Computed values

4H-silicon carbide (space group P63mc, No. 186), B–N complex (B_Si–N_C) by r2SCAN meta-GGA -> association energy for (B_Si-N_C)^{×} formed from B_Si′ + N_C^{•} (positive means attraction) 0.91 eV
low quartz (silica), Mg–F complex (Mg_Si–F_i) by PBE0 (remark: Mg_Si–F_i can rearrange into a lower defect; F_i can rearrange into a lower defect) -> association energy for (Mg_Si-F_i)′′ formed from Mg_Si′ + F_i′ (positive means attraction) 0.38 eV
wurtzite GaN (space group P63mc), Li on Ga's site next to Li on Ga's site by r2SCAN meta-GGA (remark: the host may rearrange around Li_Ga–Li_Ga(0)) -> association energy for (Li_Ga-Li_Ga)^{×} formed from Li_Ga^{×} + Li_Ga^{×} (positive means attraction) 0.87 eV
β-Ga2O3 (space group C2/m), Fe on Ga's site next to Hf on Ga's site by PBE0 -> association energy for (Fe_Ga-Hf_Ga)^{•} formed from Fe_Ga^{×} + Hf_Ga^{•} (positive means attraction) 0.05 eV, association energy for (Fe_Ga-Hf_Ga)^{×} formed from Fe_Ga′ + Hf_Ga^{•} (positive means attraction) 0.62 eV
m-hafnium oxide, Lu–F complex (Lu_Hf–F_i) by HSE06 hybrid DFT (remark: Lu_Hf–F_i can rearrange into a lower defect; F_i can rearrange into a lower defect) -> association energy for Fermi energy at mid-gap (positive means attraction) 0.12 eV, association energy for Fermi energy at the conduction band edge (positive means attraction) 0.12 eV
ordered Hf0.5Zr0.5O2 (space group Pc, No. 7), F–Ta complex (F_O–Ta_Hf), ordered alloy structure by HSE06 hybrid DFT -> association energy for Fermi energy at mid-gap (positive means attraction) -0.25 eV